DFT results

Compound & Space group & Theory & Result \\
\hline
orthorhombic SrCoGa2 & Cmcm & r²SCAN + spin-orbit coupling & Co orbital moment for magnetization along the c axis 0.097 μ_B; Co orbital moment for magnetization along the a axis 0.082 μ_B \\
CoRh3 & Imm2 & r²SCAN + spin-orbit coupling & Co orbital moment for magnetization along the a axis 0.086 μ_B; Co orbital moment for magnetization along the c axis 0.084 μ_B \\
tetragonal V2CrGa & P4/mmm & r²SCAN + spin-orbit coupling & V orbital moment for magnetization along the c axis -0.023 μ_B; V orbital moment for magnetization along the a axis -0.026 μ_B \\
monoclinic CrNi2Pd6 & C2/m & r²SCAN + spin-orbit coupling & μ_orb of Ni (spins ∥ b) 0.077 μ_B \\
tetragonal Fe4AgAl5 & P4/mmm & r²SCAN + spin-orbit coupling & Ag orbital moment for magnetization along the c axis 0.003 μ_B; Ag orbital moment for magnetization along the a axis 0.005 μ_B \\
hexagonal Zr3Fe3NiGe2 & P-62m & r²SCAN + spin-orbit coupling & Ni orbital moment for magnetization along the c axis 0.048 μ_B; Ni orbital moment for magnetization along the a axis 0.047 μ_B \\
rhombohedral CoPt3O8 & R-3m & r²SCAN + spin-orbit coupling & Co orbital moment for magnetization along the c axis 0.018 μ_B; Pt orbital moment for magnetization along the c axis -0.003 μ_B; Co orbital moment for magnetization along the a axis 0.057 μ_B; Pt orbital moment for magnetization along the a axis 0.012 μ_B \\
tetragonal FeNi2AuN & P4/mmm & r²SCAN + spin-orbit coupling & Au orbital moment for magnetization along the c axis 0.037 μ_B \\
monoclinic Ag3FeF7 & Cm & r²SCAN + spin-orbit coupling & m_L(Fe) with the spin axis along [1 0 0.80] 0.010 μ_B; μ_orb of Fe (spins ∥ b) 0.008 μ_B \\
hexagonal Zr2FeCo3 & P63/mmc & r²SCAN + spin-orbit coupling & Fe orbital moment for magnetization along the c axis 0.044 μ_B; Co orbital moment for magnetization along the c axis 0.070 μ_B; Co orbital moment for magnetization along [120] 0.067 μ_B \\
monoclinic Ti2V3Al2 & C2/m & r²SCAN + spin-orbit coupling & μ_orb of Ti (spins ∥ b) -0.004 μ_B \\
cubic Ra2CrH6 & Fm-3m & r²SCAN + spin-orbit coupling & Cr orbital moment for magnetization along the a axis -0.038 μ_B \\
orthorhombic V12CrGe3 & Pmmm & r²SCAN + spin-orbit coupling & μ_orb of Cr (spins ∥ b) -0.014 μ_B \\
ScHfCo2 & P4/mmm & r²SCAN + spin-orbit coupling & Hf orbital moment for magnetization along the c axis -0.013 μ_B; Co orbital moment for magnetization along the c axis 0.049 μ_B; Co orbital moment for magnetization along the a axis 0.048 μ_B \\
triclinic MnOs2O8 & P-1 & r²SCAN + spin-orbit coupling & m_L(Mn) with the spin axis along [−0.52 1 −0.34] 0.026 μ_B; m_L(Os) with the spin axis along [−0.52 1 −0.34] -0.064 μ_B; m_L(Mn) with the spin axis along [−0.14 −0.05 1] 0.003 μ_B; m_L(Os) with the spin axis along [−0.14 −0.05 1] -0.068 μ_B \\
tetragonal ScMnFeC2 & I-4m2 & r²SCAN + spin-orbit coupling & Sc orbital moment for magnetization along the c axis 0.000 μ_B; Fe orbital moment for magnetization along the a axis 0.025 μ_B \\
cubic MnPtCuGa & F-43m & r²SCAN + spin-orbit coupling & Mn orbital moment for magnetization along the a axis 0.009 μ_B; Pt orbital moment for magnetization along the a axis 0.024 μ_B \\
tetragonal MgCo2Ga & P4/mmm & r²SCAN + spin-orbit coupling & Co orbital moment for magnetization along the a axis 0.083 μ_B \\
Zr3Fe7Co2 & R-3m & r²SCAN + spin-orbit coupling & Co orbital moment for magnetization along the c axis 0.097 μ_B; Co orbital moment for magnetization along the a axis 0.087 μ_B \\
tetragonal SrCo2AsP & I4mm & r²SCAN + spin-orbit coupling & Co orbital moment for magnetization along the a axis 0.013 μ_B \\
cubic HfCo4Ir & F-43m & r²SCAN + spin-orbit coupling & Hf orbital moment for magnetization along the a axis -0.024 μ_B; Co orbital moment for magnetization along the a axis 0.068 μ_B; Ir orbital moment for magnetization along the a axis 0.111 μ_B \\
cubic CrFe4Pt & F-43m & r²SCAN + spin-orbit coupling & Cr orbital moment for magnetization along the a axis 0.015 μ_B; Fe orbital moment for magnetization along the a axis 0.040 μ_B; Pt orbital moment for magnetization along the a axis 0.083 μ_B \\
NiAgAu & P4/nmm & r²SCAN + spin-orbit coupling & Ni orbital moment for magnetization along the a axis 0.050 μ_B \\
Ti3Co2Zn & P4/mmm & r²SCAN + spin-orbit coupling & Co orbital moment for magnetization along the c axis 0.040 μ_B; Co orbital moment for magnetization along the a axis 0.040 μ_B \\
tetragonal WMn3Pt12 & P4/mmm & r²SCAN + spin-orbit coupling & W orbital moment for magnetization along the c axis -0.015 μ_B \\
tetragonal CaNbVIr2 & I-4m2 & r²SCAN + spin-orbit coupling & Nb orbital moment for magnetization along the c axis -0.001 μ_B; V orbital moment for magnetization along the c axis -0.018 μ_B; Nb orbital moment for magnetization along the a axis -0.007 μ_B; V orbital moment for magnetization along the a axis -0.012 μ_B \\
tetragonal Ba4Fe2S4I5 & I4/m & r²SCAN + spin-orbit coupling & m_L(Fe) with the spin axis along [−0.92 1 0.08] 0.044 μ_B; m_L(Fe) with the spin axis along [1 0.92 0.08] 0.029 μ_B \\